Computed values

Task: estimate the hybrid DFT (HSE06) result for HfZr3Ga4Sb4 in I4mm, No. 107.
Answer: cell volume (24 atoms) 517.4 Å³ and volume per atom 21.56 Å³

Task: estimate the DFT (r2SCAN) result for Tc5BeSi2 in I4/mcm, No. 140.
Answer: cell volume (Z = 4) 409.3 Å³

Task: estimate the MACE-MPA-0 (machine-learned potential) result for Ba2IrRh3Ga10 in Cm.
Answer: cell volume (Z = 2) 651.3 Å³ and volume per atom 20.35 Å³

Task: estimate the MACE-MPA-0+D3(BJ) (machine-learned potential) result for SiO2 in Fd-3m.
Answer: cell volume (Z = 8) 412.2 Å³ and volume per atom 17.17 Å³